Simulation summary

Crystal  Symmetry  Case  experiment  Theory  Remark  Result
CsCl-type CoFe  -  +4.5% equibiaxial strain in (110), other strain components zero  unstrained CoFe (Pm-3m): ordered moment 2.9 μB (for Fe, ordered alloy, neutron diffraction and magnetometer)  r2SCAN  -  average DOS within approximately ±0.2 eV of the Fermi level 0.274 states/eV per atom; Fermi-surface average of v_F 7.560 10⁵ m/s; spin polarization near E_F -1.99 %; largest single-site spin moment (m_max) 3.183 μB; μ_orb of the most magnetic element 0.047 μB; E_strained − E_unstrained 61.61 meV atom⁻¹
CoPtNi2Si5  Imm2, #44  -  -  HSE06  -  average DOS within approximately ±0.2 eV of the Fermi level 0.269 states/eV per atom
YNi3Cu2  P6/mmm, #191  biaxially strained by +0.75% in the (0001) plane  -  vdW-DF3-opt2  -  average DOS within approximately ±0.2 eV of the Fermi level 0.689 states/eV per atom; E_strained − E_unstrained 0.864 meV atom⁻¹; mean biaxial stress (tension positive) 1.978 GPa
Mo4GeC2Sb  P-6m2, #187  -  -  PBEsol  -  average DOS within approximately ±0.2 eV of the Fermi level 0.537 states/eV per atom
TaNbAsP  Pmm2, #25  -3% equibiaxial strain in (001), other strain components zero  -  HSE06  -  average DOS within approximately ±0.2 eV of the Fermi level 0.090 states/eV per atom; E_strained − E_unstrained 50.74 meV atom⁻¹; mean biaxial stress (tension positive) -17.60 GPa
FeRh  Pmma  -  FeRh (CsCl type, Pm-3m): ordered moment 3.2 μB (for Fe, ferromagnetic phase, neutron diffraction)  WC  not the ground state  average DOS within approximately ±0.2 eV of the Fermi level 1.589 states/eV per atom; spin polarization near E_F 38.63 %; largest single-site spin moment (m_max) 1.754 μB
Ru2CuAl3  Cmmm, #65  -  -  PBEsol  -  average DOS within approximately ±0.2 eV of the Fermi level 0.317 states/eV per atom; shear modulus (VRH average) 103.6 GPa; E_VRH 262.6 GPa; free-carrier plasma energy averaged over all directions 4.447 eV; bulk resistivity × MFP, directional mean 15.62 10⁻¹⁶ Ω m²; Poisson's ratio ν_H in the Hill approximation 0.268
Np2Pd2In  P4/mbm  -  -  LDA  not the ground state  average DOS within approximately ±0.2 eV of the Fermi level 3.766 states/eV per atom; spin polarization near E_F 84.15 %; largest single-site spin moment (m_max) 3.596 μB
PbNiPt2O6  Cmmm, #65  -  -  mTASK  -  average DOS within approximately ±0.2 eV of the Fermi level 0.361 states/eV per atom
Mo2Ir  I4/mmm, #139  -  -  PBEsol  -  average DOS within approximately ±0.2 eV of the Fermi level 0.571 states/eV per atom; Fermi-surface average of v_F 5.502 10⁵ m/s; free-carrier plasma energy averaged over all directions 6.341 eV; in-plane Drude plasma frequency 6.657 eV; Drude ħω_p (c-axis component) 5.657 eV; bulk resistivity × MFP, directional mean 8.803 10⁻¹⁶ Ω m²
Ti3NbC2N2  R3m, #160  -  -  PBEsol  -  average DOS within approximately ±0.2 eV of the Fermi level 0.358 states/eV per atom; shear modulus (VRH average) 199.8 GPa; E_VRH 488.2 GPa; second-order elastic constant C11 549.7 GPa; second-order elastic constant C12 149.0 GPa; second-order elastic constant C13 178.1 GPa
Fe3Ni2  P4/mmm, #123  uniaxially strained by +0.8% along [100]  unstrained Fe0.6Ni0.4 (alloy, Fm-3m): ordered moment 2.44 μB (polycrystal, for Fe, 298 K, disordered, neutron scattering)  HSE06  -  average DOS within approximately ±0.2 eV of the Fermi level 0.436 states/eV per atom; spin polarization near E_F -57.79 %; largest single-site spin moment (m_max) 3.213 μB
BaFe2PAs  I4mm  -0.75% uniaxial strain along [100]  -  r2SCAN+rVV10  -  average DOS within approximately ±0.2 eV of the Fermi level 0.556 states/eV per atom; E_strained − E_unstrained 0.496 meV atom⁻¹; tension-positive uniaxial stress -1.135 GPa
Nb8Fe  Fmmm  (001) surface, 20.5 Å film  -  r2SCAN  -  average DOS within approximately ±0.2 eV of the Fermi level 0.984 states/eV per atom
In3AlSbN3  Pmm2  -  -  TASK  doubtful  average DOS within approximately ±0.2 eV of the Fermi level 0.102 states/eV per atom
Zr3Nb3Ir2  Pmm2, #25  at the lattice parameters of Ti3Nb3Ir2  -  optB88-vdW  -  average DOS within approximately ±0.2 eV of the Fermi level 0.759 states/eV per atom
YScAl4  F-43m, #216  -  -  r2SCAN  -  average DOS within approximately ±0.2 eV of the Fermi level 0.581 states/eV per atom; free-carrier plasma energy averaged over all directions 3.863 eV; bulk resistivity × MFP, directional mean 15.83 10⁻¹⁶ Ω m²
MoIr3  P63/mmc, #194  -  -  r2SCAN  -  average DOS within approximately ±0.2 eV of the Fermi level 0.572 states/eV per atom
EuMg5  P6/mmm  -  -  r2SCAN  -  average DOS within approximately ±0.2 eV of the Fermi level 1.041 states/eV per atom; spin polarization near E_F 45.74 %; largest single-site spin moment (m_max) 6.582 μB
AuZn5  F-43m, #216  -  -  HSEsol  -  average DOS within approximately ±0.2 eV of the Fermi level 0.244 states/eV per atom
RbAuF4  P4/mmm  on the lattice of CsAuF4  -  r2SCAN  -  average DOS within approximately ±0.2 eV of the Fermi level 0.156 states/eV per atom
Mg2Ga2Sn3  P-1  -  -  PBEsol  -  average DOS within approximately ±0.2 eV of the Fermi level 0.417 states/eV per atom
HfCuSiP  P4/nmm, #129  -  -  LDA  -  average DOS within approximately ±0.2 eV of the Fermi level 0.160 states/eV per atom
La2AsTe  R-3m, #166  biaxially strained by -1% in the (11-20) plane  -  PBEsol  -  average DOS within approximately ±0.2 eV of the Fermi level 0.436 states/eV per atom; Fermi-surface average of v_F 5.507 10⁵ m/s; E_strained − E_unstrained 2.323 meV atom⁻¹; mean biaxial stress (tension positive) -1.252 GPa